Simulation summary

According to r²SCAN+U+rVV10, TlTi2Cl6 (C2/m) has a ⟨q$_{Bader}$⟩(Tl) of 0.80 e, a ⟨q$_{Bader}$⟩(Ti) of 1.76 e and a ⟨q$_{Bader}$⟩(Cl) of -0.72 e.

According to r²SCAN+rVV10, Ba$_6$Au$_2$Zn (Fmmm) has a ⟨q$_{Bader}$⟩(Ba) of 0.79 e, a ⟨q$_{Bader}$⟩(Au) of -1.68 e and a ⟨q$_{Bader}$⟩(Zn) of -1.35 e.

At the r²SCAN+U+rVV10 level, Rb$_4$LiMn$_3$Br$_{12}$ (Im$\bar{3}$m) shows a ⟨q$_{Bader}$⟩(Rb) of 0.87 e, a ⟨q$_{Bader}$⟩(Li) of 0.91 e, a ⟨q$_{Bader}$⟩(Mn) of 1.39 e and a ⟨q$_{Bader}$⟩(Br) of -0.72 e.

At the DFT (r2SCAN) level, CaIr$_2$Ga$_2$ (I4/mmm) shows a ⟨q$_{Bader}$⟩(Ca) of 1.47 e, a ⟨q$_{Bader}$⟩(Ir) of -1.01 e and a ⟨q$_{Bader}$⟩(Ga) of 0.27 e.

According to DFT (r2SCAN), CuTa$_2$Te$_4$ (Pm) has a ⟨q$_{Bader}$⟩(Cu) of 0.21 e, a ⟨q$_{Bader}$⟩(Ta) of 1.14 e and a ⟨q$_{Bader}$⟩(Te) of -0.62 e.

According to DFT (r2SCAN), Ti$_5$TaSn$_2$ (P$\bar{4}$m2) has a ⟨q$_{Bader}$⟩(Ti) of 0.75 e, a ⟨q$_{Bader}$⟩(Ta) of -0.59 e and a ⟨q$_{Bader}$⟩(Sn) of -1.59 e.

According to DFT (r2SCAN), Y$_2$Pt$_3$GaGe$_4$ (P$\bar{4}$m2) has a ⟨q$_{Bader}$⟩(Y) of 1.80 e, a ⟨q$_{Bader}$⟩(Pt) of -1.36 e, a ⟨q$_{Bader}$⟩(Ga) of 0.30 e and a ⟨q$_{Bader}$⟩(Ge) of 0.04 e.

According to r²SCAN+rVV10, Au(AsF$_6$)F (P2$_1$/c) has a ⟨q$_{Bader}$⟩(Au) of 1.30 e, a ⟨q$_{Bader}$⟩(As) of 3.25 e and a ⟨q$_{Bader}$⟩(F) of -0.65 e.

According to r²SCAN+rVV10, Fr$_2$YInBr$_6$ (Fm$\bar{3}$m) has a ⟨q$_{Bader}$⟩(Fr) of 0.89 e, a ⟨q$_{Bader}$⟩(Y) of 2.07 e, a ⟨q$_{Bader}$⟩(In) of 0.75 e and a ⟨q$_{Bader}$⟩(Br) of -0.77 e.

According to r²SCAN+rVV10, Ba$_4$Si$_2$Te$_5$Se$_3$ (P1) has a ⟨q$_{Bader}$⟩(Ba) of 1.45 e, a ⟨q$_{Bader}$⟩(Si) of 1.47 e, a ⟨q$_{Bader}$⟩(Te) of -0.98 e and a ⟨q$_{Bader}$⟩(Se) of -1.28 e.

According to r²SCAN+rVV10, InVSe$_2$ (Cm) has a ⟨q$_{Bader}$⟩(In) of 0.57 e, a ⟨q$_{Bader}$⟩(V) of 1.35 e and a ⟨q$_{Bader}$⟩(Se) of -0.96 e.

At the DFT (r2SCAN) level, Ir<sub>2</sub>BiBa<sub>3</sub>O<sub>9</sub> (C2/c) shows a ⟨q$_{Bader}$⟩(Ba) of 1.61 e, a ⟨q$_{Bader}$⟩(Bi) of 2.03 e, a ⟨q$_{Bader}$⟩(Ir) of 1.79 e and a ⟨q$_{Bader}$⟩(O) of -1.16 e.

At the DFT (r2SCAN) level, TlMnTeO6 (P312) shows a ⟨q$_{Bader}$⟩(Tl) of 1.35 e, a ⟨q$_{Bader}$⟩(Mn) of 1.97 e, a ⟨q$_{Bader}$⟩(Te) of 3.37 e and a ⟨q$_{Bader}$⟩(O) of -1.12 e.

According to DFT (r2SCAN), Sc$_5$Rh$_2$ (Ibam) has a ⟨q$_{Bader}$⟩(Sc) of 1.32 e and a ⟨q$_{Bader}$⟩(Rh) of -3.29 e.

At the DFT (r2SCAN) level, Ba4Sn2O (P21/m) shows a ⟨q$_{Bader}$⟩(Ba) of 1.22 e, a ⟨q$_{Bader}$⟩(Sn) of -1.71 e and a ⟨q$_{Bader}$⟩(O) of -1.45 e.

At the DFT (r2SCAN) level, LaHfF$_7$ (P2$_1$) shows a ⟨q$_{Bader}$⟩(La) of 2.44 e, a ⟨q$_{Bader}$⟩(Hf) of 2.94 e and a ⟨q$_{Bader}$⟩(F) of -0.77 e.